Computed values

Task: estimate the r2SCAN+D3(BJ)-ATM result for Li$_{5}$AgH$_{4}$At$_{2}$ [C222].
Answer: unit cell volume 373.9 Å³ and number of formula units Z 2

Q: What does r²SCAN give for BaHfAl [Pmmm]?
A: The unit cell volume is 2592 Å³, the number of formula units Z is 25 and the volume per atom is 34.56 Å³.

Q: What does GGA-PBEsol give for BaNa$_{4}$Y$_{4}$ [I4/mmm] (remark: doubtful)?
A: The unit cell volume (18 atoms) is 617.0 Å³.

Q: What does r²SCAN give for Fr$_{2}$LiF$_{3}$ [C2/m]?
A: The unit cell volume (24 atoms) is 529.2 Å³ and the volume per atom is 22.05 Å³.

Task: estimate the r2SCAN+SOC result for ScIn$_{2}$Al$_{2}$N$_{5}$ [Cm].
Answer: unit cell volume 261.3 Å³ and number of atoms in the cell 20

Q: What does r²SCAN give for delafossite silver indium oxide [R$\bar{3}$m]?
A: The unit cell volume (hexagonal axes) is 177.7 Å³ and the number of atoms in the cell is 12.

Task: estimate the r²SCAN result for Sr5Nb5O16 [Pmn21].
Answer: unit cell volume 745.2 Å³ and number of atoms in the cell 52

Q: What does GGA-PBEsol give for WNiIr$_{2}$ [Cmcm]?
A: The unit cell volume is 216.0 Å³ and the number of atoms in the cell is 16.

Q: What does SG4 give for Rb$_{3}$AuBr$_{2}$ [Immm]?
A: The unit cell volume (12 atoms) is 500.8 Å³.

Q: What does HSE06+D3 give for Te$_{4}$As$_{3}$PCl$_{4}$ [P3m1]?
A: The unit cell volume is 316.8 Å³ and the number of atoms in the cell is 12.

Q: What does r²SCAN give for Ag$_{3}$Au$_{8}$Zn$_{2}$ [Cmmm]?
A: The unit cell volume is 484.1 Å³ and the number of formula units Z is 2.

Task: estimate the r²SCAN result for Mg$_{6}$Ge$_{9}$N$_{16}$ [P1].
Answer: unit cell volume 371.4 Å³ and number of formula units Z 1

Task: estimate the rev-vdW-DF2 result for Au2N4TeSe [P1].
Answer: unit cell volume (8 atoms) 202.5 Å³

Task: estimate the vdW-DF2 result for Sc3Al2N5 [I4/mmm].
Answer: unit cell volume 221.1 Å³, number of atoms in the cell 20 and volume per atom 11.06 Å³

Q: What does r²SCAN give for MgNiZn$_{10}$ [Imm2]?
A: The unit cell volume (24 atoms) is 335.1 Å³.

Q: What does vdW-DF3-opt1 give for MgYAlGe$_{2}$ [P3m1]?
A: The unit cell volume is 106.8 Å³ and the number of atoms in the cell is 5.

Q: What does r²SCAN give for La3ZrSb2As3 [P63/mcm]?
A: The unit cell volume (Z = 2) is 478.3 Å³ and the volume per atom is 26.57 Å³.

Task: estimate the GGA-PBEsol result for Mg3ZnO4 [P4/mmm].
Answer: unit cell volume 75.57 Å³ and number of formula units Z 1

Q: What does GGA-PBE give for SrCaTi$_{2}$O$_{6}$ [P4/mmm]?
A: The unit cell volume (10 atoms) is 120.1 Å³.

Task: estimate the PET-OMat-S (machine-learned potential) result for Pt$_{2}$SiGe$_{2}$ [Cm].
Answer: unit cell volume 379.5 Å³ and number of atoms in the cell 20

Q: What does r2SCAN+rVV10 give for PtPoTe [P$\bar{3}$m1]?
A: The unit cell volume (6 atoms) is 157.4 Å³.

Task: estimate the HSE result for B$_{4}$P$_{2}$AsSb [P3m1].
Answer: unit cell volume 108.6 Å³ and number of atoms in the cell 8

Task: estimate the GGA-PBE result for tolovkite (IrSbS).
Answer: unit cell volume 227.2 Å³ and number of formula units Z 4

Q: What does HISS give for Ta$_{8}$Sn [I4/mmm]?
A: The unit cell volume (18 atoms) is 331.4 Å³.

Q: What does r²SCAN give for Cd$_{3}$ZnS$_{4}$ [C2/m]?
A: The unit cell volume is 309.1 Å³ and the number of atoms in the cell is 16.

Task: estimate the PET-MAD-S 1.6 (machine-learned potential) result for distrontium cuprate [Immm].
Answer: unit cell volume 173.4 Å³ and number of atoms in the cell 12

Task: estimate the r²SCAN result for Mg2Zn2InNS4 [Pca21].
Answer: unit cell volume 1582 Å³ and number of atoms in the cell 80

Task: estimate the r²SCAN result for CoGeTe [Pbca].
Answer: unit cell volume 426.0 Å³ and number of atoms in the cell 24

Task: estimate the PET-MAD-S 1.6 (machine-learned potential) result for Ca$_{3}$Sn [P6$_{3}$/mmc].
Answer: unit cell volume (8 atoms) 249.5 Å³

Task: estimate the GGA-PBEsol result for Sc$_{4}$SiSe$_{2}$S [Pmmm].
Answer: unit cell volume (Z = 1) 152.3 Å³

Task: estimate the HSE result for TiNiSi [C2/m].
Answer: unit cell volume 156.6 Å³ and number of formula units Z 4

Task: estimate the PET-MAD-S 1.6 (machine-learned potential) result for D023 hafnium trialuminide [I4/mmm].
Answer: unit cell volume 269.6 Å³, number of formula units Z 4 and volume per atom 16.85 Å³